According to r2SCAN+rVV10, Hf1 Ra1 S3 (No. 194) (remark: without LO-TO splitting) has a highest Γ-point phonon frequency of 377 cm-1. At the r2SCAN, by a search for non-collinear orders level, As4 F2 Mn5 Sr2 (No. 115) shows a M_tot (noncollinear) of 2.77 μB per formula unit. At the PBEsol level, cubic Sr2NiWO6 (No. 225) shows a ΔHf of -2.40 eV/atom. According to r2SCANh, Hf2 In1 Nb1 O8 (No. 3) has a theoretical bandgap of 4.65 eV. According to PBEsol, KZnSb (P-6m2) (+4.5% biaxial strain in the (0001) plane) has a cell parameter a of 4.690 Å, a lattice parameter c of 5.239 Å, a calculated density of 3.765 g/cm^3, a mean nearest-neighbor separation of 3.061 Å, a minimum first-shell distance around Sb of 2.708 Å and a longest Sb–neighbour distance in the first coordination sphere of 2.708 Å. At the HSE06 level, zinc-blende AlP ([001]–[110] shear strain: +0.75%) shows a theoretical minimum vertical band gap of 4.136 eV. Measurements on unstrained AlP (F-43m) find a smallest direct gap of 3.55 eV (300 K). At the r2SCAN level, β-brass (CuZn) (No. 221) shows a room-temperature resistivity of 4.0 micro-ohm cm. In experiments on it, the resistivity is 5 μΩ cm. According to HSE06, NaCd3SeI5 (Cm) has a theoretical Eg^dir of 2.53 eV, a calculated density of 4.10 g/cm^3 and an E_compound − E_competing phases of 33 meV atom⁻¹. At the r2SCAN level, BeGa5Te6 (Cm) shows a volume per atom of 29.7 Å^3/atom. At the PBEsol level, Al3 N1 P2 (No. 44) shows a frequency of the lowest Γ-point optical mode (negative values denote imaginary frequencies) of 134.7 cm-1, a directionally averaged lattice thermal conductivity κL at 300 K of 41.82 W/(m K) and an average κL at 300 K (isotopically pure) of 41.83 W/(m K). According to r2SCAN, Li4IrN2 (Immm) has a calculated density of 4.61 g/cm^3, a crystal binding energy relative to isolated atoms of 3.65 eV/atom and an electronic density of states at the Fermi level N(EF) of 0.35 per eV per atom. At the r2SCAN+rVV10 level, F6 Sn1 Ti1 (No. 148) shows a theoretical bandgap of 3.55 eV. At the LDA level, Ca4 O1 S3 (No. 221) (remark: doubtful: it includes the strain energy of another functional's geometry) shows a mixing energy relative to CaS and CaO in the Fm-3m structure of 191.6 meV atom⁻¹. At the PBE level, K1 Na5 O3 (No. 12) shows a calculated density of 2.26 g/cm^3, an E_compound − E_competing phases of 26 meV atom⁻¹ and a crystal binding energy relative to isolated atoms of 2.88 eV/atom. At the r2SCAN level, Ag2 Ba1 (No. 191) shows a ΔHf of -0.29 eV/atom. According to r2SCAN, B3 Ir4 Lu3 Ni2 (No. 5) has a Fermi velocity (RMS average) of 2.53 10⁵ m/s.